Simulation summary

Q: What does PBEsol+D3 give for ordered ZnSe0.5S0.5 (Cm)?
A: The energy relative to the composition-weighted average of ZnS and ZnSe in their P63mc forms is 3.547 meV atom⁻¹.